Computed values

Lu4Ir7Ge4Si2 (space group I4/mmm, No. 139) | DFT-PBE | E_form: -0.9 eV/atom
ordered Sr0.5Ca0.5O (space group P4/mmm, No. 123) | DFT (LDA) | calculated bandgap: 3.2 eV
ThCr2Si2-type SrCo2Si2 (space group I4/mmm, No. 139) | DFT-PBEsol | net magnetic moment μ: 0.0 μB/atom
B4 MgS | AM05 | minimum optical phonon frequency ω_min at the Γ point (imaginary modes negative): 87.46 1/cm
La2Th (space group P63mc, No. 186) | anisotropic Eliashberg theory in PBEsol | Tc obtained by solving the anisotropic Eliashberg equations: 6.8 K
RuMo (space group P-6m2, No. 187) | optB88-vdW | atomic volume: 15 A^3/atom
CdFeBr4 (space group R-3m, No. 166) | r2SCAN+rVV10 | net magnetic moment μ: 0.0 μB/atom
Lu2RhIr (space group Fm-3m) | r2SCAN with the coupling to phonons | linear specific heat coefficient at the r2SCAN level: 2.98 mJ/(mol K²)
ordered Si0.5Ge0.5 (space group Imm2, No. 44), (110) biaxial strain, ε∥ = +1.2% | GFN1-xTB (tight binding) | calculated HOMO-LUMO gap: 0.104 eV
B3 BeSe, uniaxial [111] strain of -0.75% | DFT-r2SCAN | calculated minimum direct energy gap: 5.000 eV; vs observed: unstrained BeSe (zincblende, F-43m): smallest direct gap = 5.5 eV (direct gap at zone centre)
LiTi2(PO4)3 (space group R-3c, No. 167) | DFT-r2SCAN | volumetric mass density: 2.94 g/cc | energy relative to the most stable decomposition products: -14 meV atom⁻¹ | cohesion energy: 5.84 eV/atom
MgZrRu6B (space group F-43m) | DFT-r2SCAN | E_form: -0.1 eV/atom